Computed values

- TlCrO2 in R-3m: r²SCAN+rVV10 volume of the conventional unit cell (hexagonal axes) 155.4 Å³, number of atoms in the cell 12, volume per atom 12.95 Å³
- MgFeGeVO6 in P1: r²SCAN+U volume of the conventional unit cell 100.7 Å³, number of atoms in the cell 10, volume per atom 10.07 Å³
- Cu2Al2Te3Se in C2: DFT (r2SCAN) volume of the conventional unit cell 413.9 Å³, number of atoms in the cell 16
- Ca2Pt2Cu in C2/c: DFT (r2SCAN) volume of the conventional unit cell (20 atoms) 407.2 Å³
- Ba5Sn2P6 in Pbam: r²SCAN+rVV10 volume of the conventional unit cell (Z = 2) 790.1 Å³
- Ca2FeO4 in Cmce: DFT (r2SCAN) volume of the conventional unit cell 329.0 Å³, number of formula units Z 4, volume per atom 11.75 Å³
- CuCo3O4 in I4/mmm: r²SCAN+U volume of the conventional unit cell (Z = 2) 153.1 Å³, volume per atom 9.570 Å³
- pyrite-type SnO2 in Pa-3: MACE-MPA-0 (machine-learned potential) volume of the conventional unit cell 137.2 Å³, number of formula units Z 4
- CoBe3 in I4/mmm: DFT (r2SCAN) volume of the conventional unit cell 66.16 Å³, number of formula units Z 2
- In3Ga3AlSb7 in R3m: SevenNet-l3i5 (machine-learned potential) volume of the conventional unit cell (hexagonal axes, 42 atoms) 1381 Å³
- Na4Hf3Ti9N16 in P1: DFT (r2SCAN) volume of the conventional unit cell 348.5 Å³, number of formula units Z 1
- Ag3CeBi2 in P-3m1: DFT-LDA volume of the conventional unit cell 136.5 Å³, number of atoms in the cell 6
- Zr2V3Mo2 in R-3m: DFT (PBEsol) volume of the conventional unit cell (hexagonal axes, Z = 3) 332.0 Å³, volume per atom 15.81 Å³
- TiBr2Cl in Ama2: DFT-LDA volume of the conventional unit cell 371.9 Å³, number of atoms in the cell 16
- ordered GeS0.5Te0.5 in P4/mmm: DFT (PBE) volume of the conventional unit cell (4 atoms) 95.24 Å³
- LaNiO2 in P4/mmm: HSEsol volume of the conventional unit cell 51.05 Å³, number of atoms in the cell 4, volume per atom 12.76 Å³
- Pb2ZrTiO6 in I4mm: DFT-LDA volume of the conventional unit cell 259.0 Å³, number of atoms in the cell 20, volume per atom 12.95 Å³
- TaScS2 in P-6m2: DFT (PBEsol) volume of the conventional unit cell (Z = 1) 77.33 Å³, volume per atom 19.33 Å³
- LiFeGa4O8 in P2/m: r²SCAN+U volume of the conventional unit cell (Z = 4) 572.9 Å³, volume per atom 10.23 Å³
- Ba2UCdO6 in Fm-3m: DFT (PBEsol) volume of the conventional unit cell 635.6 Å³, number of atoms in the cell 40, volume per atom 15.89 Å³
- Na2NiFe2O5 in P2_1/m: r²SCAN+U volume of the conventional unit cell (20 atoms) 206.6 Å³
- La2O2(SeO4) in C2/c: hybrid DFT (HSE06) volume of the conventional unit cell 517.3 Å³, number of formula units Z 4, volume per atom 14.37 Å³
- NiCo3S4 in P-42m: r²SCAN+rVV10 volume of the conventional unit cell 129.4 Å³, number of atoms in the cell 8
- Cs3Ti2Br9 in P63/mmc: r²SCAN+U+rVV10 volume of the conventional unit cell (28 atoms) 928.5 Å³
- UPS in P4/nmm: BEEF-vdW volume of the conventional unit cell 117.4 Å³, number of atoms in the cell 6
- Lu4C3 in I-43d: DFT (r2SCAN) volume of the conventional unit cell (28 atoms) 438.0 Å³
- MgB2O(OH)6 in P4_2/n: r²SCAN+rVV10 volume of the conventional unit cell 461.4 Å³, number of formula units Z 4, volume per atom 7.210 Å³
- NaIn2GaI4 in P2/m: MACE-MPA-0 (machine-learned potential) volume of the conventional unit cell 319.1 Å³, number of formula units Z 1
- LaMg2As2 in C2/m: optPBE-vdW volume of the conventional unit cell 245.4 Å³, number of atoms in the cell 10
- BeTe in P4_2/mnm: DFT (r2SCAN) volume of the conventional unit cell 190.1 Å³, number of formula units Z 4
- MoNbCN in R3m: DFT (PBE) volume of the conventional unit cell (hexagonal axes) 130.6 Å³, number of formula units Z 3, volume per atom 10.88 Å³
- Gd4Po3S4 in C2/m: r²SCAN+rVV10 volume of the conventional unit cell (22 atoms) 638.2 Å³